Simulation summary

Formula	Symmetry	Theory	Result
CdMoIr2	#123	r²SCAN	density 15.73 g/cm^3; mean nearest-neighbour (NN) spacing 2.723 Å; a 2.842 Å; cell parameter along the c axis 7.746 Å; average of the 12 shortest interatomic distances from the Cd site 2.882 Å
SmIr2Ge2	#129	r²SCAN	dimensionless electron–phonon coupling (EPC) strength λ 0.70; relative contribution of the three lowest phonon branches to λ 42 %; SC transition temperature with 4f magnetism ignored 2.7 K; SC transition temperature including gap anisotropy in the absence of 4f moments 3.0 K; McMillan estimate of Tc with the 4f electrons treated as non-magnetic 3.1 K; superconducting transition temperature from the Allen–Dynes equation without 4f moments 3.2 K
La6GeBi2Te3	C2/m	r2SCAN+rVV10	formation energy -1.57 eV per atom
Y4NiCr3O12	#2	r2SCAN+U shifted to the HSE06 gap	calculated absorption onset relative to the band gap 0.02 eV; direct absorption onset at α = 10 μm⁻¹ 4.79 eV; direct absorption coefficient at 589 nm 3.4 per μm; limiting efficiency of a 0.5-micrometre-thick solar cell based on the direct absorption spectrum 29.5 %